First-principles data

Co8Cu in I4/mmm by PBEsol+DMFT -> Sommerfeld coefficient γ 167.67 mJ/(mol K²)
ScNiAl in P$\bar{6}$2m by PBEsol+DMFT -> Sommerfeld coefficient γ 5.763 mJ/(mol K²)
MoPd$_{4}$Ag in Pmmm, (010) in-plane biaxial strain of -1.2% by PBEsol+DMFT -> Sommerfeld coefficient γ 9.000 mJ/(mol K²)
BaIrRh$_{2}$In$_{4}$ in R$\bar{3}$m, under biaxial strain of +4.5% in the (11$\bar{2}$0) plane, other dimensions fixed by PBEsol+DMFT -> Sommerfeld coefficient γ 12.304 mJ/(mol K²)
Hf3Co2Au3 in P-62m by PBEsol+DMFT -> Sommerfeld coefficient γ 13.424 mJ/(mol K²)
RuCoNi in Pmm2 by PBEsol+DMFT -> Sommerfeld coefficient γ 27.717 mJ/(mol K²)
TaRh$_{2}$Cu in Fm$\bar{3}$m by PBEsol+DMFT -> Sommerfeld coefficient γ 2.732 mJ/(mol K²)
MgTiGa$_{2}$ in P4/mmm, constrained to the MgZrGa$_{2}$ lattice by PBEsol+DMFT -> Sommerfeld coefficient γ 5.160 mJ/(mol K²)
Ni$_{2}$AuCu in P4mm by PBEsol+DMFT -> Sommerfeld coefficient γ 30.072 mJ/(mol K²)
NbRu$_{2}$Ti in P4/mmm by PBEsol+DMFT -> Sommerfeld coefficient γ 10.832 mJ/(mol K²)
VNi$_{2}$Ge in I4/mmm by PBEsol+DMFT -> Sommerfeld coefficient γ 19.804 mJ/(mol K²)
Ru3RhCo5 in Fmm2 by PBEsol+DMFT -> Sommerfeld coefficient γ 58.509 mJ/(mol K²)